Simulation summary

* Hf-Ru-In compound HfRu2In (Fm-3m): DFT-LDA conventional cell volume 254.4 Å³, number of formula units Z 4
* Ge4Te3S (R3m): r²SCAN+rVV10 unit cell volume (hexagonal axes, 24 atoms) 609.4 Å³
* SnC7 (tin carbide) (P-43m): DFT (r2SCAN) unit cell volume (8 atoms) 64.56 Å³
* SnSi3Ge4 (P3m1): GFN1-xTB (tight binding) unit cell volume (8 atoms) 194.6 Å³